- hexagonal Mn2Pb in P-62m: MACE-MPA-0 (machine-learned potential) unit cell volume (Z = 3) 164.1 Å³
- orthorhombic WCoPt2 in Cmcm: MACE-MPA-0 (machine-learned potential) conventional cell volume 228.5 Å³, number of formula units Z 4
- hexagonal ordered Ba0.5Ca0.5Se in P63/mmc: PBEsol+D3(BJ) unit cell volume 229.7 Å³, number of atoms in the cell 8
- orthorhombic TiNb3C4 in Cmmm: DFT-r2SCAN volume of the conventional unit cell 175.8 Å³, number of atoms in the cell 16, volume per atom 10.99 Å³
- RbBiSe2 in R-3m: DFT-r2SCAN conventional cell volume (hexagonal axes) 387.5 Å³, number of formula units Z 3, volume per atom 32.29 Å³
- orthorhombic CoCd2 in Fddd: PET-OMat-S (machine-learned potential) volume of the unit cell 875.5 Å³, number of formula units Z 16
- trigonal AgAlS2 (silver thioaluminate) in P3m1: DFT-HSE06 volume of the unit cell 73.42 Å³, number of formula units Z 1, volume per atom 18.35 Å³
- In2AlN3 in P3m1: DFT-PBEsol cell volume (Z = 1) 82.61 Å³
- tetragonal CaAg4Zn2 in I4/mmm: HISS unit cell volume (Z = 2) 265.3 Å³, volume per atom 18.95 Å³
- monoclinic Ca3Cd4In2 in C2/m: DFT-r2SCAN cell volume V 470.2 Å³, number of formula units Z 2, volume per atom 26.12 Å³
- monoclinic K2CdO2 in P21/c: DFT-r2SCAN conventional cell volume (40 atoms) 770.0 Å³
- trigonal Al3As2Sb in P3m1: MS2 unit cell volume 149.8 Å³, number of formula units Z 1
- monoclinic ZrTi3Si4 in Pm: PET-OMat-S (machine-learned potential) cell volume V 125.6 Å³, number of formula units Z 1, volume per atom 15.70 Å³
- tetragonal Sr2Ag2In in P4/mbm: DFT-r2SCAN volume of the unit cell (Z = 2) 288.2 Å³, volume per atom 28.82 Å³
- orthorhombic SiGe in Imm2: DFT-PBEsol unit cell volume 257.8 Å³, number of formula units Z 6
- rhombohedral Mg2HfSnO6 in R3: r²SCAN+U+rVV10 cell volume V (hexagonal axes, Z = 3) 338.7 Å³, volume per atom 11.29 Å³
- CsZn4BiAs2 in P4/mmm: HISS unit cell volume (Z = 1) 203.8 Å³, volume per atom 25.47 Å³
- rhombohedral Ti4Mn4N in R-3m: DFT-r2SCAN unit cell volume (hexagonal axes, Z = 9) 1094 Å³, volume per atom 13.51 Å³
- monoclinic Hf2PtNiSi2 in P21/m: DFT-PBEsol volume of the conventional unit cell (Z = 2) 180.0 Å³
- cubic boron monoarsenide in F-43m: DFT-PBE volume of the unit cell (Z = 4) 111.7 Å³
- tetragonal Ga2Al in P4/mmm: r²SCAN+D3(BJ) unit cell volume (3 atoms) 52.07 Å³, volume per atom 17.36 Å³
- CrB-type scandium monosilicide in Cmcm: DFT-r2SCAN volume of the unit cell 144.7 Å³, number of atoms in the cell 8
- tetragonal HfTiNbN3 in I4mm: DFT-PBE unit cell volume (12 atoms) 129.9 Å³
- β-silver gallate: PET-OMat-S (machine-learned potential) volume of the conventional unit cell 227.5 Å³, number of formula units Z 4
- hexagonal LuLiO2 in P63/mmc: PBEsol+U+D3 conventional cell volume (8 atoms) 112.3 Å³
- Mo7B3 in P63mc: DFT-r2SCAN cell volume V 252.4 Å³, number of atoms in the cell 20
- B1 hafnium(IV) carbide: DFT-PBEsol unit cell volume (Z = 4) 97.93 Å³, volume per atom 12.24 Å³
- orthorhombic Rb2CaHfO4 in Pbcm: r²SCAN+rVV10 conventional cell volume (32 atoms) 503.4 Å³
- monoclinic CaMgYWO6 in Cm: DFT-r2SCAN unit cell volume 249.8 Å³, number of formula units Z 2, volume per atom 12.49 Å³
- trigonal CoMnSe3 in P-3: r²SCAN+rVV10 conventional cell volume 760.0 Å³, number of atoms in the cell 40
- trigonal Mn6O in P-31m: DFT-r2SCAN conventional cell volume 69.48 Å³, number of atoms in the cell 7, volume per atom 9.925 Å³
- monoclinic La2CoSiGe in Cm: DFT-PBEsol unit cell volume (Z = 4) 437.3 Å³, volume per atom 21.86 Å³